{"formula": "Na3V5O14", "sg": "P-1", "xc": "r2SCAN+rVV10", "net moment [μB/formula unit]": 0.00}
{"formula": "Fe2In3", "sg": "P-3m1", "xc": "AM05", "remark": "another spin order may be lower", "net magnetic moment [μB/formula unit]": 4.24}
{"formula": "V4Mn3Mo", "sg": "Im-3m", "xc": "DFT (PBEsol)", "magnetic moment per formula unit [μB]": 0.46}
{"formula": "Na2NiBr5", "sg": "I4mm", "xc": "MS1", "remark": "another spin order may be lower", "total spin moment [μB/formula unit]": 1.00}
{"formula": "NiCo2SnO6", "sg": "C2/m", "xc": "r2SCAN+U+rVV10", "remark": "the magnetic order is undecided", "net magnetic moment [μB per formula unit]": 4.0}
{"formula": "SrAg4Br8", "sg": "R-3m", "xc": "r2SCAN+rVV10", "total magnetic moment [μB/formula unit]": 1.9}
{"formula": "Na2Mn2Si2O7", "sg": "P2_1/c", "xc": "r2SCAN+U", "magnetic moment per formula unit [μB]": 0.00}
{"formula": "Ni2CrP2O9", "sg": "Iba2", "xc": "PBE+U", "total magnetic moment [μB per formula unit]": 0.00}